DFT results

At the DFT-r2SCAN level, Ca1 H2 (space group Fm-3m, #225) shows a unit cell volume of 159.3 Å³ and a number of formula units Z of 4.

According to LAK, AlB2-type YB2 has a cell volume V of 36.97 Å³ and a number of atoms in the cell of 3.